Calculations on orthorhombic Cd3 Mn1 Se4 (space group Pmn21) with r²SCAN yield a volume of the conventional unit cell of 446.9 Å³, a number of atoms in the cell of 16 and a volume per atom of 27.93 Å³. Calculations on cubic Laves phase ScAl2 with GGA-PBEsol yield a volume of the conventional unit cell of 427.1 Å³ and a number of formula units Z of 8. Calculations on orthorhombic MgSiN2 (space group Pna21) with r²SCAN+rVV10 yield a volume of the conventional unit cell (16 atoms) of 169.0 Å³. Calculations on In (space group R-3m) with LAK yield a volume of the conventional unit cell (hexagonal axes, 3 atoms) of 90.35 Å³ and a volume per atom of 30.12 Å³. With r²SCAN+rVV10, we obtain for orthorhombic Cl1 F5 Sc2 (space group Amm2) a volume of the conventional unit cell (Z = 2) of 292.2 Å³. With HSE06+D3(BJ), we obtain for rhombohedral C1 Se2 Ta2 (space group R-3m) a volume of the conventional unit cell (hexagonal axes, Z = 3) of 242.7 Å³. Calculations on orthorhombic SiSe2 with r²SCAN+rVV10 yield a volume of the conventional unit cell of 335.1 Å³, a number of formula units Z of 4 and a volume per atom of 27.92 Å³. Calculations on monoclinic Al1 As5 Ga7 P3 (space group Pm) with GFN1-xTB (tight binding) yield a volume of the conventional unit cell of 370.0 Å³ and a number of formula units Z of 1. With r²SCAN+D3(BJ)-ATM, we obtain for tetragonal Au1 In1 Pd2 (space group P4mm) a volume of the conventional unit cell of 67.36 Å³ and a number of atoms in the cell of 4. With rev-vdW-DF2, we obtain for monoclinic Bi2 Sb4 Se1 Te8 (space group Cm) a volume of the conventional unit cell of 987.6 Å³ and a number of atoms in the cell of 30. With DFT-LDA, we obtain for rhombohedral Ge1 S1 Sn1 Te1 (space group R3m) a volume of the conventional unit cell (hexagonal axes, 12 atoms) of 295.9 Å³. With MACE-MPA-0 (machine-learned potential), we obtain for tetragonal Ge2 Hf1 O6 Si1 (space group P4/mmm) a volume of the conventional unit cell of 119.7 Å³ and a number of formula units Z of 1.